## VCaHO2 in C2/c, monoclinic
r²SCAN results
total magnetic moment per formula unit: 0.00 μB

## BaAl2Ge2 (barium aluminum germanide) in I4/mmm, tetragonal
r²SCAN results
total magnetic moment per formula unit: 0.00 μB

## Ca4Fe7Ni2O17 (calcium iron nickel oxide) in P1, triclinic
PBE+U results
remark: another spin order may be lower
total magnetic moment per formula unit: 8.01 μB

## Cr2RhO4 (chromium rhodium oxide) in Fd-3m, cubic
r²SCAN results
total magnetic moment per formula unit: 3.00 μB